Calculated properties

With r2SCAN meta-GGA, we obtain for barium fluorogermanate [R-3m, #166] a bulk modulus B of 60 GPa.
Calculations on BCo3FeY [P6/mmm, #191] with r2SCAN meta-GGA (remark: Frozen waves, with the older PAW data and other k-points and smearing, don't reproduce the mode at 39 cm⁻¹, so its frequency and any shift are doubtful) yield a bulk modulus B of 161 GPa.